Computed values

r2SCAN+rVV10 gives RuOCl2 (Immm) (at 300 K) (remark: These force constants put the top of the spectrum at 860 cm⁻¹, where frozen waves give 912, so the fit is doubtful) a frequency ω at which the normalized cumulative κL reaches 50% of 94 1/cm and a frequency ω at which the normalized cumulative κL reaches 90% of 327 1/cm. r2SCAN+U gives NpY2O6 (Immm, #71) a n(O 2p) per atom summed over filled states of 4.7 and a band center ε_2p − E_VBM of occupied O states of -2.59 eV. r2SCAN+U gives MnNa2GeCl6 (R3, #146) a net spin moment of 0.0 μB/atom. HSE06 gives the V_{Sn} defect in a-O0.6667Sn0.3333 (⟨…⟩ over sites) (remark: this method missed its lab check; a learned potential made the glass; only 3 of 6 sites gave a value) a vertical charge transition level above the VBM, charge -4 to -3 of 1.10 eV and an E_CBM − ε_vert(-4→-3) of 1.29 eV.